DFT results

According to DFT (r2SCAN), Pb4O2TeSe [Amm2] has a volume of the conventional unit cell (Z = 2) of 422.3 Å³.
According to DFT (r2SCAN), Mg2HgZnSe2S2 [C2] has a volume of the conventional unit cell (16 atoms) of 388.6 Å³ and a volume per atom of 24.28 Å³.
At the SG4 level, IrSn8 [P-62m] shows a volume of the conventional unit cell of 222.7 Å³ and a number of atoms in the cell of 9.
According to TM, BaNi3Li2 [P6/mmm] has a volume of the conventional unit cell (6 atoms) of 90.90 Å³ and a volume per atom of 15.15 Å³.
According to hybrid DFT (HSE06), BaYCuS3 [Cmcm] has a volume of the conventional unit cell of 556.3 Å³ and a number of formula units Z of 4.
According to rigid-ion Morse (force field), SnSiO4 [I41md] has a volume of the conventional unit cell of 245.0 Å³, a number of formula units Z of 4 and a volume per atom of 10.21 Å³.
According to PET-OMat-S (machine-learned potential), ordered ZnS0.6Se0.4 [Cm] has a volume of the conventional unit cell of 430.1 Å³ and a number of atoms in the cell of 20.
According to rev-vdW-DF2, CoAlCl6 [C2] has a volume of the conventional unit cell of 334.9 Å³ and a number of atoms in the cell of 16.